r²SCAN+rVV10 gives Cu2ZnSiTeS3 (space group P1) a volume of 19.6 Å³ per atom.

PBEsol gives Nb2V3Mo2 (space group R-3m) a density of states within about 0.2 eV of the Fermi level of 1.148 states/eV per atom, a shear modulus (Hill average) of 51.91 GPa, a Young's modulus (Hill average) of 144.1 GPa, an elastic constant C11 of 280.5 GPa, an elastic constant C12 of 174.4 GPa and an elastic constant C13 of 181.6 GPa.

r2SCAN predicts that CsUO2(NO3)3 (space group R-3c) has a field gradient Vzz (N) of 0.70 ×10²¹ V/m², a field gradient's asymmetry (N) of 0.09, a quadrupole coupling size (N) of 0.346 MHz and a highest NQR line (N) of 0.268 MHz.

r2SCAN predicts that TaNbMo (space group I4mm) has a width of hyperbolic range of 0.00 eV and a mean interband ε2 from 800 to 2500 nm of 35.

r²SCAN+rVV10 gives Gd3GaO6(110) (Cmc2_1) on top of Ta2O5(100) (C2/c) a work of separation of 1.15 J/m², a shortest distance across of 2.01 Å and an interface dipole of -1.44 eV.

r2SCAN gives Li4GdTcO6 (space group C2) an electron mass (at 2° from c) of 34 m_e and an electron mass (along b) of 34 m_e.

HSE06 gives a N-on-O substitution in hexagonal La2O3 (remark: the host may rearrange around N_O(+5); N_O(+5) may not be converged) a net spin moment (charge +5) of 0 μB.

PET-OMat-S (machine-learned potential) gives Mg4La2PtCu (space group Amm2) a formation energy of -0.44 eV per atom.

r2SCAN gives Fe3Te4 (space group R-3) a nearest neighbours (Fe–Fe) of 2.48 Å and a nearest neighbours (Fe–Te) of 2.61 Å.

rVV10 gives a freestanding sheet of CoC4N2H8O4 (space group C2/m) (2 monolayers) (remark: doubtful: two programs disagree under rVV10) a cleavage energy of 0.51 J/m².

r2SCAN gives SrNi2Si (space group Pmmn) a highest mode slope of 6.4 cm-1/GPa, a highest mode Gruneisen parameter of 1.23, a least Gruneisen parameter of modes from 50 cm-1 of 0.49 and a bulk modulus of 76 GPa.

vdW-DF2 gives ZrIrCoAl (space group F-43m) a density of states within about 0.2 eV of the Fermi level of 0.337 states/eV per atom, a mean Fermi velocity of 4.009 10⁵ m/s, a spin polarisation near the Fermi level of 93.33 % and a largest spin moment on one atom of 1.020 μB.

r²SCAN shifted to the HSE06 gap predicts that RaPdTeO6 (space group P312) has a refractive index at 589 nm (across c) of 2.25 and a refractive index at 589 nm (along c) of 2.04.

Experiment gives CuGeO3 (Pmma) a density of 5.11 g/cm³. r²SCAN+U gives CuGeO3 (space group P-1) an energy above hull of 39 meV/atom and a density of 5.41 g/cm³.

r²SCAN+SOC gives electrons as charge carriers in CrB-type SrSi (space group Cmcm) (remark: The undoped crystal's own electrons and holes change the coefficient by 10 μV/K or more up to 10²¹ per cm³ at 300 K, up to 10²¹ at 600 K and up to 10²¹ at 900 K, and the second set's often at heavier doping and lower temperature too. Those values, of which some even have their sign reversed, hang on the overlap, and on giving electrons and holes the same relaxation time. r2SCAN can close a real gap) a highest power factor over relaxation time (300 K) of 0.0096 ×10¹⁰ W/(m K² s), a highest power factor over relaxation time (600 K) of 1.1 ×10¹⁰ W/(m K² s) and a highest power factor over relaxation time (900 K) of 4.7 ×10¹⁰ W/(m K² s).

r2SCAN predicts that Ba2Pd6GaGe (space group C2/m) has a states at the Fermi level per eV per atom of its element (Ba 5d) of 0.22, a states at the Fermi level per eV per atom of its element (Pd 4d) of 0.19, a states at the Fermi level per eV per atom of its element (Ga 4s) of 0.032, a states at the Fermi level per eV per atom of its element (Ga 4p) of 0.48, a states at the Fermi level per eV per atom of its element (Ge 4s) of 0.029 and a states at the Fermi level per eV per atom of its element (Ge 4p) of 0.74.

r²SCAN+rVV10 predicts that GeTeSe (space group P1) has an elastic constant (C11) of 89.9 GPa, an elastic constant (C12) of 9.0 GPa, an elastic constant (C13) of 8.3 GPa, an elastic constant (C22) of 54.4 GPa, an elastic constant (C23) of 8.5 GPa and an elastic constant (C33) of 28.5 GPa.

HSE06 predicts that Ca3AsBr3 (space group Pm-3m) has an electronic permittivity of 4.38, a refractive index of 2.09, a birefringence of 0.000, a reflectance below the gap of 0.125 and an electronic polarisability of 25.8 Å³ per formula unit.

r²SCAN+U predicts that Sr3Mn2FeO9 (space group P-3m1) has a volume of 11.4 Å³ per atom.

r2SCAN gives Ni5RuRh4 (space group C2/m) a plasma frequency of 4.43 eV, a rms Fermi velocity of 3.08 ×10⁵ m/s, a resistivity times mean free path of 8.67 ×10⁻¹⁶ Ω m², a lowest plasma frequency of 3.86 eV, a highest plasma frequency of 4.87 eV and a resistivity times mean free path along best axis of 7.41 ×10⁻¹⁶ Ω m².

r2SCAN predicts that a pair made of a C monovacancy and an O-on-C substitution in 4H-SiC has a metastable transition level above valence band (+4/+3) of -0.17 eV and a metastable transition level above valence band (+3/+2) of -0.07 eV.

r2SCAN predicts that the (100) surface of clinoenstatite (MgSiO3) (space group P2_1/c) (outermost layer a half layer of Mg, subsurface O) has a mean surface energy of 1.73 J/m², a filled surface states above valence top of 0.58 eV, an empty surface states below conduction bottom of 0.87 eV and a mean tensile surface stress averaged over directions of -2.4 N/m.

HSE06 predicts that MnCr2SiSe6 (space group R3) (-1% (0001) biaxial strain) has a lattice constant a of 6.345 Å, a lattice constant c of 17.44 Å, a density of 5.414 g/cm³, a mean distance to the nearest neighbour of 2.480 Å, a shortest distance from Mn to its first shell of neighbours of 2.577 Å and a longest distance from Mn to its first shell of neighbours of 2.730 Å.

HSE06+SOC gives electrons as charge carriers in Rb2Pt3S4 (space group Fmmm) a Seebeck coefficient at 900 K (doping 1e+18 per cm³) of -738 μV/K, a Seebeck coefficient at 900 K (doping 1e+19 per cm³) of -540 μV/K, a Seebeck coefficient at 900 K (doping 1e+20 per cm³) of -343 μV/K and a Seebeck coefficient at 900 K (doping 1e+21 per cm³) of -150 μV/K.

r²SCAN+SOC gives holes in cubic perovskite RbMgF3 (space group Pm-3m) a Seebeck coefficient at 300 K (doping 1e+18 per cm³) of 809 μV/K, a Seebeck coefficient at 300 K (doping 1e+19 per cm³) of 611 μV/K, a Seebeck coefficient at 300 K (doping 1e+20 per cm³) of 413 μV/K and a Seebeck coefficient at 300 K (doping 1e+21 per cm³) of 218 μV/K.

When KBr (Fm-3m) is measured, the band gap is 7.5 eV (rock-salt, approximate). r2SCAN predicts that rock-salt KBr (space group Fm-3m) has a calculated least direct gap of 5.07 eV.

r2SCAN gives V2Fe3Al3 (space group Immm) a plasma frequency of 2.80 eV, a rms Fermi velocity of 2.85 ×10⁵ m/s, a resistivity times mean free path of 19.7 ×10⁻¹⁶ Ω m², a lowest plasma frequency of 0.89 eV, a highest plasma frequency of 3.87 eV and a resistivity times mean free path along best axis of 10.8 ×10⁻¹⁶ Ω m².

r2SCAN predicts that V3Mn4Al (space group Pmmm) has a mean Bader basin volume (V) of 11.9 Å³, a mean Bader basin volume (Mn) of 15.3 Å³ and a mean Bader basin volume (Al) of 11.6 Å³.

r²SCAN with HSE06 band edges gives interstitial H in Li2O2 (space group C2/m) (remark: further charges may be stable) an emission width at 300 K (electron capture at charge 0) of 0.80 eV.

r²SCAN-L predicts that USi3 (space group Pm-3m) has a magnetic moment of 0.00 μB per atom.

r2SCAN gives ThIn (space group Pbcm) an absorption of a small sphere in water (400 to 700 nm) of 16 μm²/μm³ and an absorption of a small sphere in water (700 to 1350 nm) of 3.9 μm²/μm³.

LDA gives orthorhombic Ta3N5 an electron effective mass of 0.37 electron masses.